Calculations on CdI2-type magnesium iodide with revPBE+D3 yield a cell volume of 98.25 Å³ and a number of atoms in the cell of 3.
With GGA-PBE, we obtain for cubic PZO in Pm-3m a volume of the unit cell of 73.23 Å³ and a number of atoms in the cell of 5.
With r²SCAN, we obtain for orthorhombic GeP2 (germanium diphosphide) in Pnma a unit cell volume (Z = 8) of 544.1 Å³.
With rev-vdW-DF2, we obtain for triclinic CuS2C2O6F6 in P-1 a volume of the unit cell (Z = 1) of 214.1 Å³ and a volume per atom of 12.60 Å³.
Calculations on triclinic In2GaAs2Sb in P1 with PET-OMAD-S (machine-learned potential) yield a cell volume V (6 atoms) of 169.3 Å³ and a volume per atom of 28.22 Å³.
With r2SCAN+rVV10, we obtain for AlOsNF6 in C2/m a cell volume V (36 atoms) of 531.4 Å³.
With r²SCAN, we obtain for rhombohedral Gd6IrO12 in R-3 a unit cell volume (hexagonal axes, 57 atoms) of 801.4 Å³ and a volume per atom of 14.06 Å³.
With GGA-PBEsol, we obtain for hexagonal Sc2InN in P63/mmc a unit-cell volume (Z = 2) of 133.8 Å³.
Calculations on monoclinic Hg3Te2Se in C2 with r2SCAN+rVV10 yield a unit cell volume (12 atoms) of 353.3 Å³ and a volume per atom of 29.44 Å³.
Calculations on rhombohedral SiBrF3 in R3m with rev-vdW-DF2 yield a unit cell volume (hexagonal axes) of 344.7 Å³, a number of atoms in the cell of 15 and a volume per atom of 22.98 Å³.
Calculations on rhombohedral AgGe2SbTe4 in R3m with r2SCAN+rVV10 yield a unit cell volume (hexagonal axes, 24 atoms) of 654.7 Å³.
With r²SCAN, we obtain for trigonal Na2Pb2Ge2O7 in P-3 a unit cell volume of 198.4 Å³ and a number of atoms in the cell of 13.
Calculations on tetragonal HfZrGa2 in I-4m2 with GGA-PBEsol yield a cell volume of 294.4 Å³ and a number of formula units Z of 4.
Calculations on Ti2WB2 in P4/mbm with GGA-PBEsol yield a unit cell volume (Z = 2) of 112.6 Å³.
Calculations on NaCl-type zinc selenide with PET-OMat-S (machine-learned potential) yield a volume of the conventional unit cell (Z = 4) of 155.8 Å³ and a volume per atom of 19.47 Å³.
Calculations on Zr2NbVN4 in Pmm2 with r2SCAN+rVV10 yield a unit cell volume (Z = 1) of 87.41 Å³ and a volume per atom of 10.93 Å³.
With HSEsol, we obtain for tetragonal KAlTe2 in I-4m2 a conventional cell volume of 257.4 Å³ and a number of formula units Z of 2.
With r2SCAN+rVV10, we obtain for triclinic C18H13ClN2O2 in P-1 a unit cell volume of 692.6 Å³ and a number of atoms in the cell of 72.
With HSE06, we obtain for monoclinic LaSb3Se6 in P21/m a unit cell volume (20 atoms) of 566.2 Å³.
Calculations on CoNi5 in Cmmm with EAM (force field) yield a unit cell volume (12 atoms) of 136.9 Å³.
With r2SCAN+rVV10, we obtain for monoclinic Y2MgCd3As2Se4 in Pm a conventional cell volume of 325.1 Å³ and a number of formula units Z of 1.
With r²SCAN, we obtain for cubic Cs2CaFe(CN)6 in Fm-3m a cell volume (Z = 4) of 1288 Å³.
With GGA-PBEsol, we obtain for hexagonal AuCoIn in P63/mmc a volume of the unit cell of 93.98 Å³ and a number of atoms in the cell of 6.
With WC, we obtain for hexagonal Sr2Au2PAs in P-6m2 a conventional cell volume (6 atoms) of 141.3 Å³.
With r2SCAN+D3(BJ), we obtain for Hf2Sn2S5Se3 in P3m1 a cell volume V of 284.4 Å³ and a number of formula units Z of 1.
With MS1, we obtain for rhombohedral MgCdSTe in R3m a unit cell volume (hexagonal axes) of 346.3 Å³ and a number of formula units Z of 3.
With r²SCAN, we obtain for orthorhombic YCoGe3 in Cmmm a conventional cell volume (Z = 4) of 357.4 Å³ and a volume per atom of 17.87 Å³.
With HSE06, we obtain for hexagonal Ni3Sb in P63/mmc a conventional cell volume (8 atoms) of 99.70 Å³ and a volume per atom of 12.46 Å³.
With r²SCAN, we obtain for trigonal LiPdGa in P3m1 a unit cell volume of 167.2 Å³, a number of atoms in the cell of 12 and a volume per atom of 13.93 Å³.
With r²SCAN, we obtain for orthorhombic FeCoP2 in Pmc21 a conventional cell volume (8 atoms) of 90.16 Å³.
Calculations on monoclinic Rb4H2O2BrCl in Pm with GGA-PBEsol yield a unit-cell volume of 245.8 Å³ and a number of atoms in the cell of 10.
Calculations on tetragonal InY2AlN4 in P-4m2 with LDA yield a cell volume V of 114.4 Å³ and a number of atoms in the cell of 8.